Calculations on Ni$_{5}$ZnGa$_{4}$ (P4/mmm) with DFT-r2SCAN yield an energy above hull of 34 meV/atom, a cohesive energy of 3.95 eV/atom, a states at Fermi level of 0.44 per eV per atom, an unenhanced Sommerfeld coefficient of 10.3 mJ/(mol K²) and a density of 8.93 g/cm³.
With DFT-r2SCAN, we obtain for MnNiRhSn (F$\bar{4}$3m) an energy above hull of 52 meV/atom, a cohesive energy of 4.52 eV/atom, a states at Fermi level of 0.83 per eV per atom, an unenhanced Sommerfeld coefficient of 7.84 mJ/(mol K²), a density of 9.50 g/cm³ and a formation energy with spin-orbit coupling of -0.370 eV/atom.
Calculations on SrLaIn$_{2}$ (P4/mmm) with DFT-r2SCAN yield an energy above hull of 31 meV/atom, a cohesive energy of 3.21 eV/atom, a states at Fermi level of 0.60 per eV per atom, an unenhanced Sommerfeld coefficient of 5.68 mJ/(mol K²) and a density of 5.90 g/cm³.
Calculations on ZrRh$_{3}$Al$_{2}$ (P4/mmm) with DFT-r2SCAN yield an energy above hull of 52 meV/atom, a cohesive energy of 5.90 eV/atom, a states at Fermi level of 0.42 per eV per atom, an unenhanced Sommerfeld coefficient of 5.88 mJ/(mol K²) and a density of 8.59 g/cm³.
With DFT-r2SCAN, we obtain for MgHfZnIn (Pmmm) an energy above hull of 30 meV/atom, a cohesive energy of 3.19 eV/atom, a states at Fermi level of 0.32 per eV per atom, an unenhanced Sommerfeld coefficient of 2.96 mJ/(mol K²), a density of 8.29 g/cm³ and a formation energy with spin-orbit coupling of -0.202 eV/atom.
With DFT-r2SCAN, we obtain for Nb$_{2}$W$_{3}$Mo$_{2}$ (C2/m) an energy above hull of 18 meV/atom, a cohesive energy of 6.94 eV/atom, a states at Fermi level of 0.45 per eV per atom, an unenhanced Sommerfeld coefficient of 7.35 mJ/(mol K²), a density of 13.49 g/cm³ and a formation energy with spin-orbit coupling of -0.068 eV/atom.
With DFT-r2SCAN, we obtain for Y$_{2}$Cu$_{5}$Ga$_{3}$ (Ibam) an energy above hull of 46 meV/atom, a cohesive energy of 4.01 eV/atom, a states at Fermi level of 0.49 per eV per atom, an unenhanced Sommerfeld coefficient of 11.6 mJ/(mol K²) and a density of 7.07 g/cm³.
With DFT-r2SCAN, we obtain for Fr$_{4}$Pa$_{3}$O$_{10}$ (I4/mmm) an energy above hull of 6 meV/atom, a states at Fermi level of 0.37 per eV per atom, an unenhanced Sommerfeld coefficient of 14.8 mJ/(mol K²), a density of 8.69 g/cm³ and a formation energy with spin-orbit coupling of -2.993 eV/atom.
Calculations on PrAgSb2 (P4/nmm) with r²SCAN+rVV10 (remark: 4f levels left out) yield an energy above hull of 0.0 meV/atom, a states at Fermi level of 0.20 per eV per atom, an unenhanced Sommerfeld coefficient of 1.92 mJ/(mol K²), a density of 7.94 g/cm³ and a formation energy with spin-orbit coupling of -0.803 eV/atom.
Calculations on Au$_{2}$InTe$_{4}$ (I4$_{1}$/amd) with r²SCAN+rVV10 yield an energy above hull of 99 meV/atom, a cohesive energy of 3.00 eV/atom, a states at Fermi level of 0.34 per eV per atom, an unenhanced Sommerfeld coefficient of 5.60 mJ/(mol K²), a density of 7.80 g/cm³ and a formation energy with spin-orbit coupling of -0.094 eV/atom.
With DFT-r2SCAN, we obtain for Ca4Mg3Ag (P4/mmm) an energy above hull of 42 meV/atom, a cohesive energy of 2.16 eV/atom, a states at Fermi level of 0.79 per eV per atom, an unenhanced Sommerfeld coefficient of 14.88 mJ/(mol K²) and a density of 2.39 g/cm³.
With DFT-r2SCAN, we obtain for Zr$_{6}$Si$_{2}$P (P$\bar{6}$2m) an energy above hull of 17 meV/atom, a cohesive energy of 6.14 eV/atom, a states at Fermi level of 0.26 per eV per atom, an unenhanced Sommerfeld coefficient of 5.49 mJ/(mol K²) and a density of 6.04 g/cm³.
Calculations on Pd$_{4}$AuSb (C2/m) with DFT-r2SCAN yield an energy above hull of 55 meV/atom, a cohesive energy of 4.00 eV/atom, a states at Fermi level of 0.41 per eV per atom, an unenhanced Sommerfeld coefficient of 5.82 mJ/(mol K²), a density of 12.71 g/cm³ and a formation energy with spin-orbit coupling of -0.266 eV/atom.
With DFT-r2SCAN, we obtain for HfRh$_{8}$Sb$_{2}$ (Immm) an energy above hull of 55 meV/atom, a cohesive energy of 5.43 eV/atom, a states at Fermi level of 0.68 per eV per atom, an unenhanced Sommerfeld coefficient of 17.7 mJ/(mol K²), a density of 11.76 g/cm³ and a formation energy with spin-orbit coupling of -0.430 eV/atom.
Calculations on Sr$_{2}$PdCu$_{4}$Ga$_{3}$ (P$\bar{4}$m2) with DFT-r2SCAN yield an energy above hull of 93 meV/atom, a cohesive energy of 3.48 eV/atom, a states at Fermi level of 0.43 per eV per atom, an unenhanced Sommerfeld coefficient of 10.1 mJ/(mol K²) and a density of 6.63 g/cm³.
Calculations on CaCu$_{8}$In$_{3}$ (R3m) with DFT-r2SCAN yield an energy above hull of 60 meV/atom, a cohesive energy of 3.47 eV/atom, a states at Fermi level of 0.47 per eV per atom, an unenhanced Sommerfeld coefficient of 13.2 mJ/(mol K²) and a density of 8.19 g/cm³.
Calculations on InGa$_{2}$Sn (P4/mmm) with DFT-r2SCAN yield an energy above hull of 161 meV/atom, a cohesive energy of 2.67 eV/atom, a states at Fermi level of 0.44 per eV per atom, an unenhanced Sommerfeld coefficient of 4.12 mJ/(mol K²), a density of 6.88 g/cm³ and a formation energy with spin-orbit coupling of 0.163 eV/atom.
Calculations on NbSn$_{3}$ (Imm2) with DFT-r2SCAN yield an energy above hull of 129 meV/atom, a cohesive energy of 4.01 eV/atom, a states at Fermi level of 0.40 per eV per atom, an unenhanced Sommerfeld coefficient of 3.76 mJ/(mol K²), a density of 7.96 g/cm³ and a formation energy with spin-orbit coupling of 0.044 eV/atom.
Calculations on YHfZn$_{2}$ (P4/mmm) with DFT-r2SCAN yield an energy above hull of 64 meV/atom, a cohesive energy of 3.63 eV/atom, a states at Fermi level of 0.66 per eV per atom, an unenhanced Sommerfeld coefficient of 6.20 mJ/(mol K²), a density of 8.31 g/cm³ and a formation energy with spin-orbit coupling of -0.279 eV/atom.
Calculations on MgAg$_{6}$Al$_{5}$ (Cmmm) with DFT-r2SCAN yield an energy above hull of 63 meV/atom, a cohesive energy of 3.09 eV/atom, a states at Fermi level of 0.28 per eV per atom, an unenhanced Sommerfeld coefficient of 7.9 mJ/(mol K²) and a density of 6.72 g/cm³.
With DFT-r2SCAN, we obtain for TbPdGe$_{2}$ (Immm) an energy above hull of 3 meV/atom, a states at Fermi level of 0.33 per eV per atom, an unenhanced Sommerfeld coefficient of 3.08 mJ/(mol K²) and a density of 8.83 g/cm³.
Calculations on AuZr$_{4}$N$_{3}$ (P6$_{3}$/mmc) with DFT-r2SCAN yield an energy above hull of 74 meV/atom, a cohesive energy of 6.63 eV/atom, a states at Fermi level of 0.38 per eV per atom, an unenhanced Sommerfeld coefficient of 7.12 mJ/(mol K²), a density of 8.80 g/cm³ and a formation energy with spin-orbit coupling of -1.571 eV/atom.
With DFT-r2SCAN, we obtain for MgAu3In5 (C2/c) an energy above hull of 0.0 meV/atom, a cohesive energy of 3.03 eV/atom, a states at Fermi level of 0.33 per eV per atom, an unenhanced Sommerfeld coefficient of 7.02 mJ/(mol K²), a density of 9.49 g/cm³ and a formation energy with spin-orbit coupling of -0.391 eV/atom.
With DFT-r2SCAN, we obtain for La2Ni6GaSi (C2/m) an energy above hull of 67 meV/atom, a cohesive energy of 4.77 eV/atom, a states at Fermi level of 0.66 per eV per atom, an unenhanced Sommerfeld coefficient of 15.6 mJ/(mol K²) and a density of 7.31 g/cm³.
Calculations on Pd5Cu2Zn2 (Cm) with DFT-r2SCAN yield an energy above hull of 90 meV/atom, a cohesive energy of 3.76 eV/atom, a states at Fermi level of 0.30 per eV per atom, an unenhanced Sommerfeld coefficient of 6.39 mJ/(mol K²) and a density of 10.51 g/cm³.
With DFT-r2SCAN, we obtain for PuGa$_{4}$ (Imma) an energy above hull of 19 meV/atom, a cohesive energy of 3.30 eV/atom, a states at Fermi level of 0.47 per eV per atom, an unenhanced Sommerfeld coefficient of 5.55 mJ/(mol K²), a density of 9.21 g/cm³ and a formation energy with spin-orbit coupling of -0.376 eV/atom.
Calculations on Pd$_{12}$Cu$_{6}$Bi (R$\bar{3}$) with DFT-r2SCAN yield an energy above hull of 42 meV/atom, a cohesive energy of 4.04 eV/atom, a states at Fermi level of 0.62 per eV per atom, an unenhanced Sommerfeld coefficient of 27.9 mJ/(mol K²), a density of 11.32 g/cm³ and a formation energy with spin-orbit coupling of -0.086 eV/atom.
With DFT-r2SCAN, we obtain for Y$_{2}$Fe$_{3}$Rh$_{2}$B$_{4}$ (Fmmm) an energy above hull of 95 meV/atom, a cohesive energy of 5.74 eV/atom, a states at Fermi level of 0.15 per eV per atom, an unenhanced Sommerfeld coefficient of 3.8 mJ/(mol K²) and a density of 7.32 g/cm³.
With DFT-r2SCAN, we obtain for BaCu$_{2}$Zn$_{2}$ (C2/c) an energy above hull of 50 meV/atom, a cohesive energy of 2.67 eV/atom, a states at Fermi level of 0.49 per eV per atom, an unenhanced Sommerfeld coefficient of 5.75 mJ/(mol K²) and a density of 6.18 g/cm³.
With DFT-r2SCAN, we obtain for HfTaCo$_{2}$ (Cmcm) an energy above hull of 30 meV/atom, a cohesive energy of 6.22 eV/atom, a states at Fermi level of 0.56 per eV per atom, an unenhanced Sommerfeld coefficient of 5.28 mJ/(mol K²), a density of 13.09 g/cm³ and a formation energy with spin-orbit coupling of -0.288 eV/atom.
Calculations on CrMn (Pm$\bar{3}$m) with DFT-r2SCAN yield an energy above hull of 23 meV/atom, a cohesive energy of 3.34 eV/atom, a states at Fermi level of 0.67 per eV per atom, an unenhanced Sommerfeld coefficient of 3.14 mJ/(mol K²) and a density of 6.30 g/cm³.
With r²SCAN+rVV10, we obtain for Sr2Ga (C2/m) an energy above hull of 8 meV/atom, a cohesive energy of 2.64 eV/atom, a states at Fermi level of 0.50 per eV per atom, an unenhanced Sommerfeld coefficient of 3.51 mJ/(mol K²) and a density of 3.44 g/cm³.